Simulation summary

1. ordered Ba0.8Sr0.2S (Immm), at 600 kelvin: r²SCAN+rVV10 lattice thermal conductivity (a) 2.6 W/(m K), lattice thermal conductivity (b) 2.5 W/(m K), lattice thermal conductivity (c) 2.2 W/(m K)
2. ordered Mg0.25Cd0.75Se (P-43m), at 300 kelvin: r²SCAN+rVV10 lattice thermal conductivity 4.7 W/(m K), isotopically pure lattice thermal conductivity 4.8 W/(m K), lattice thermal conductivity in 100 nm grains 2.4 W/(m K), lattice thermal diffusivity 3.3 mm²/s, isochoric heat capacity 1.42 MJ/(m³ K), heat capacity weighted anharmonic linewidth percent of frequency 1.9
3. As2Se2S (C2/m), at 300 kelvin: r²SCAN+rVV10 lattice thermal conductivity 1.4 W/(m K), isotopically pure lattice thermal conductivity 1.4 W/(m K), lattice thermal conductivity in 100 nm grains 1.2 W/(m K), lattice thermal diffusivity 0.83 mm²/s, isochoric heat capacity 1.65 MJ/(m³ K), heat capacity weighted anharmonic linewidth percent of frequency 6.2
4. MgSr2Sb2 (Cmc21), at 600 kelvin: r²SCAN+rVV10 lattice thermal conductivity (a) 1.3 W/(m K), lattice thermal conductivity (b) 0.82 W/(m K), lattice thermal conductivity (c) 1.0 W/(m K)